First-principles data

At the DFT-PBE level, FeAlN2O8 (C2) (remark: another spin order may be lower) shows a net magnetic moment per formula unit of 5.00 μB.
According to r2SCAN+rVV10, Cu1 K1 S1 (Cmcm) has a total spin moment of 0.00 μB/formula unit.
At the r2SCAN+rVV10 level, Li1 O6 Os1 W1 (P2₁/c) shows a total spin moment of 0.00 μB/formula unit.
According to r2SCAN+U+rVV10, Br6 Cr1 Sb1 (C2) has a net moment per formula unit of 0.00 μB.
According to r2SCAN+rVV10, NaCl-type KI has a total magnetic moment of 0.00 μB per formula unit.
At the DFT-r2SCAN level, Ca3Al8ZrO16 (Cm) (remark: the magnetic order is undecided) shows a magnetic moment of 2.00 μB per formula unit.
At the DFT-r2SCAN level, Cu1 Pd1 Y3 (R3) (remark: the magnetic order is undecided) shows a magnetic moment per formula unit of 0.28 μB.
According to r2SCAN+rVV10, Ag1 Se4 Zr2 (P2/m) has a net magnetic moment per formula unit of 0.00 μB.
According to optB88-vdW, Cr3Co5 (Cmmm) has a magnetic moment of 0.00 μB per formula unit.
At the DFT-r2SCAN level, Co1 Ir2 Te6 (C2/m) shows a net moment of 0.00 μB/formula unit.
According to LDA+U, Cu2 Ge1 O6 Sn1 (Pmm2) (remark: not the ground state) has a magnetic moment per formula unit of 2.0 μB.
At the DFT-HSE06 level, Fe1 Tl2 (I4₁/amd) (remark: another spin order may be lower) shows a net magnetic moment per formula unit of 3.06 μB.
According to DFT-r2SCAN, C1 S3 V3 (P2₁/m) has a magnetic moment of 0.00 μB per formula unit.
At the r2SCAN+rVV10 level, Bi4 Cs1 Hf8 Zn2 (P4/mmm) shows a magnetic moment per formula unit of 0.00 μB.
According to DFT-r2SCAN, Fe1 Te1 (Fm-3m) (remark: not the ground state) has a net magnetic moment per formula unit of 3.63 μB.
According to DFT-r2SCAN, MgCuGa (Imma) has a total spin moment of 0.00 μB/formula unit.